trigonal K3Nb3O6(BO3)2 (P31m) / DFT-r2SCAN / Fröhlich coupling constant α for electrons 2.39 / electron-polaron binding energy Eb 203 meV / electron polaron effective mass 1.2 m_e / average energy of the polar longitudinal-optic modes 82 meV
inverse spinel zinc orthostannate (P4_122) / DFT-r2SCAN / F_vib(50 K) 63 meV atom⁻¹ / F_vib(100 K) 61 meV atom⁻¹ / F_vib(200 K) 52 meV atom⁻¹ / F_vib(298 K) 35 meV atom⁻¹ / F_vib(600 K) -54 meV atom⁻¹ / F_vib(1000 K) -228 meV atom⁻¹
tetragonal Ag2MgSnS4 (P-42m), conduction-band electrons / HSE06 + SOC / Seebeck coefficient S at T = 300 K and doping concentration 1e+18 cm⁻³ -308 μV K⁻¹ / Seebeck coefficient S at T = 300 K and doping concentration 1e+19 cm⁻³ -135 μV K⁻¹ / Seebeck coefficient S at T = 300 K and doping concentration 1e+20 cm⁻³ -58 μV K⁻¹
triclinic Li2FeWO6 (P1) / r2SCAN+U shifted to the HSE06 gap / 589 nm refractive index along an indicatrix axis inclined at 56° to b 2.58 / refractive index at 27° from [001] at a wavelength of 589 nm 3.35 / refractive index n at 34° from [100] (λ = 589 nm) 3.87